Simulation summary

ZnBeO2 (I-42d, no. 122) (temperature: 300) was studied in r²SCAN, where its c-axis lattice thermal conductivity at 300 K from the Boltzmann transport equation with r2SCAN equals 23.50 W/(m K).

Within r²SCAN, BeGeN2 (Pna2_1, no. 33) (temperature: 300) is found to have a c-axis lattice thermal conductivity at 300 K from the Boltzmann transport equation with r2SCAN of 68.94 W/(m K).

Within r²SCAN, monoclinic Y2MoO6 (temperature: 300) is found to have a c-axis lattice thermal conductivity at 300 K from the Boltzmann transport equation with r2SCAN of 3.45 W/(m K).